At the r2SCAN level, Ga1 S2 Se3 Y6 (#12) shows a mean net atomic charge of Y from Bader analysis of 1.72 e, a mean net atomic charge of Ga from Bader analysis of -2.28 e, a mean net atomic charge of Se from Bader analysis of -1.56 e and a mean net atomic charge of S from Bader analysis of -1.68 e.
At the r2SCAN level, Ti2Ni3Zn2 (R-3m) shows a mean net atomic charge of Ti from Bader analysis of 1.40 e, a mean net atomic charge of Ni from Bader analysis of -0.90 e and a mean net atomic charge of Zn from Bader analysis of -0.06 e.
At the r2SCAN level, Ca1 O6 Pu1 Rb2 (#225) shows a mean net atomic charge of Rb from Bader analysis of 0.86 e, a mean net atomic charge of Ca from Bader analysis of 1.63 e, a mean net atomic charge of Pu from Bader analysis of 2.81 e and a mean net atomic charge of O from Bader analysis of -1.03 e.
According to r²SCAN+rVV10, S2 Sn1 (#194) has a mean net atomic charge of Sn from Bader analysis of 1.70 e and a mean net atomic charge of S from Bader analysis of -0.85 e.
At the r2SCAN level, Sn3 Y5 (#140) shows a mean net atomic charge of Y from Bader analysis of 1.31 e and a mean net atomic charge of Sn from Bader analysis of -2.19 e.
According to r2SCAN, Cs1 Np1 O4 (#123) has a mean net atomic charge of Cs from Bader analysis of 0.92 e, a mean net atomic charge of Np from Bader analysis of 2.97 e and a mean net atomic charge of O from Bader analysis of -0.97 e.
According to r2SCAN, Ag1 F6 Li1 Pt1 (#163) has a mean net atomic charge of Li from Bader analysis of 0.92 e, a mean net atomic charge of Ag from Bader analysis of 0.89 e, a mean net atomic charge of Pt from Bader analysis of 1.99 e and a mean net atomic charge of F from Bader analysis of -0.63 e.
At the r2SCAN level, F8 Fr1 Tc1 (#129) shows a mean net atomic charge of Fr from Bader analysis of 1.00 e, a mean net atomic charge of Tc from Bader analysis of 3.12 e and a mean net atomic charge of F from Bader analysis of -0.51 e.
According to r2SCAN, F5 Fr4 K1 (#87) has a mean net atomic charge of Fr from Bader analysis of 0.90 e, a mean net atomic charge of K from Bader analysis of 0.89 e and a mean net atomic charge of F from Bader analysis of -0.90 e.
According to r2SCAN, Al1 Mo1 Zr1 (#74) has a mean net atomic charge of Zr from Bader analysis of 1.26 e, a mean net atomic charge of Mo from Bader analysis of -1.52 e and a mean net atomic charge of Al from Bader analysis of 0.26 e.
According to r²SCAN+rVV10, C₁₀H₈ClMnN₃O₂ (#2) has a mean net atomic charge of Mn from Bader analysis of 1.49 e, a mean net atomic charge of C from Bader analysis of 0.39 e, a mean net atomic charge of O from Bader analysis of -1.28 e, a mean net atomic charge of N from Bader analysis of -1.00 e, a mean net atomic charge of H from Bader analysis of 0.12 e and a mean net atomic charge of Cl from Bader analysis of -0.74 e.
At the r²SCAN+U level, AuCrO2 (R-3m) shows a mean net atomic charge of Au from Bader analysis of 0.45 e, a mean net atomic charge of Cr from Bader analysis of 1.86 e and a mean net atomic charge of O from Bader analysis of -1.15 e.
According to r2SCAN, Ag1 C4 Mg3 O12 (#5) has a mean net atomic charge of Ag from Bader analysis of 1.05 e, a mean net atomic charge of Mg from Bader analysis of 1.78 e, a mean net atomic charge of C from Bader analysis of 2.41 e and a mean net atomic charge of O from Bader analysis of -1.34 e.
According to r2SCAN, Ca6In2O (Fm-3m) has a mean net atomic charge of Ca from Bader analysis of 1.25 e, a mean net atomic charge of In from Bader analysis of -2.67 e and a mean net atomic charge of O from Bader analysis of -1.58 e.
At the r2SCAN level, Mo1 Ni3 (#59) shows a mean net atomic charge of Mo from Bader analysis of 0.79 e and a mean net atomic charge of Ni from Bader analysis of -0.26 e.
At the r2SCAN level, Ba2Ag3Zn4In (P-4m2) shows a mean net atomic charge of Ba from Bader analysis of 1.26 e, a mean net atomic charge of Ag from Bader analysis of -0.62 e, a mean net atomic charge of Zn from Bader analysis of -0.11 e and a mean net atomic charge of In from Bader analysis of -0.23 e.
At the r²SCAN+rVV10 level, C₂₁H₁₀BrClMnNO₄ (#2) shows a mean net atomic charge of Cl from Bader analysis of -0.24 e.
According to r²SCAN+rVV10, C₁₆H₁₃NO₂S (#9) has a mean net atomic charge of C from Bader analysis of 0.16 e, a mean net atomic charge of H from Bader analysis of 0.07 e, a mean net atomic charge of O from Bader analysis of -1.12 e, a mean net atomic charge of N from Bader analysis of -1.29 e and a mean net atomic charge of S from Bader analysis of 0.11 e.
At the r2SCAN level, Li6 O11 Sr3 Ta2 (#51) shows a mean net atomic charge of Li from Bader analysis of 0.89 e, a mean net atomic charge of Sr from Bader analysis of 1.59 e, a mean net atomic charge of Ta from Bader analysis of 2.92 e and a mean net atomic charge of O from Bader analysis of -1.45 e.
According to r2SCAN, Al1 Bi1 O8 P2 (#12) has a mean net atomic charge of Bi from Bader analysis of 2.16 e, a mean net atomic charge of Al from Bader analysis of 2.62 e, a mean net atomic charge of P from Bader analysis of 3.89 e and a mean net atomic charge of O from Bader analysis of -1.57 e.
According to r2SCAN, Am1 Fr2 O4 (#139) has a mean net atomic charge of Fr from Bader analysis of 0.87 e, a mean net atomic charge of Am from Bader analysis of 2.52 e and a mean net atomic charge of O from Bader analysis of -1.06 e.
According to r2SCAN, Co9 Y2 Zr1 (#166) has a mean net atomic charge of Y from Bader analysis of 1.48 e, a mean net atomic charge of Zr from Bader analysis of 1.61 e and a mean net atomic charge of Co from Bader analysis of -0.51 e.
According to r2SCAN, Cu4AgZn2 (Immm) has a mean net atomic charge of Cu from Bader analysis of -0.06 e, a mean net atomic charge of Ag from Bader analysis of -0.19 e and a mean net atomic charge of Zn from Bader analysis of 0.21 e.
According to r2SCAN, Pt2 Rh1 Y1 Zn3 Zr2 (#38) has a mean net atomic charge of Y from Bader analysis of 1.71 e, a mean net atomic charge of Zr from Bader analysis of 1.72 e, a mean net atomic charge of Rh from Bader analysis of -1.22 e, a mean net atomic charge of Pt from Bader analysis of -1.90 e and a mean net atomic charge of Zn from Bader analysis of -0.04 e.
At the r2SCAN level, Al1 B4 Mg1 (#55) shows a mean net atomic charge of Mg from Bader analysis of 1.71 e, a mean net atomic charge of Al from Bader analysis of 2.32 e and a mean net atomic charge of B from Bader analysis of -1.01 e.
At the r2SCAN level, B4 Ho1 Ni1 (#139) shows a mean net atomic charge of Ho from Bader analysis of 1.80 e, a mean net atomic charge of Ni from Bader analysis of -0.11 e and a mean net atomic charge of B from Bader analysis of -0.42 e.
According to r2SCAN, K2 O2 S1 Ti1 (#15) has a mean net atomic charge of K from Bader analysis of 0.83 e, a mean net atomic charge of Ti from Bader analysis of 2.14 e, a mean net atomic charge of O from Bader analysis of -1.26 e and a mean net atomic charge of S from Bader analysis of -1.28 e.
According to r2SCAN, Ag2 As1 Se4 Y1 (#10) has a mean net atomic charge of Ag from Bader analysis of 0.42 e, a mean net atomic charge of Y from Bader analysis of 1.94 e, a mean net atomic charge of As from Bader analysis of 0.63 e and a mean net atomic charge of Se from Bader analysis of -0.85 e.
At the r2SCAN level, SmZrF7 (P21/c) shows a mean net atomic charge of Sm from Bader analysis of 2.45 e, a mean net atomic charge of Zr from Bader analysis of 2.91 e and a mean net atomic charge of F from Bader analysis of -0.77 e.
At the r²SCAN+rVV10 level, Cs3NbCl7 (P4/mbm) shows a mean net atomic charge of Cs from Bader analysis of 0.88 e, a mean net atomic charge of Nb from Bader analysis of 2.21 e and a mean net atomic charge of Cl from Bader analysis of -0.69 e.
According to r²SCAN+rVV10, C₉H₉Br₃N₂O₃ (#2) has a mean net atomic charge of C from Bader analysis of 0.54 e, a mean net atomic charge of H from Bader analysis of 0.15 e, a mean net atomic charge of O from Bader analysis of -1.21 e, a mean net atomic charge of N from Bader analysis of -1.32 e and a mean net atomic charge of Br from Bader analysis of 0.01 e.
At the r²SCAN+U level, Co1 Cr1 Ga1 O4 (#91) shows a mean net atomic charge of Co from Bader analysis of 1.37 e, a mean net atomic charge of Ga from Bader analysis of 1.98 e, a mean net atomic charge of Cr from Bader analysis of 1.86 e and a mean net atomic charge of O from Bader analysis of -1.30 e.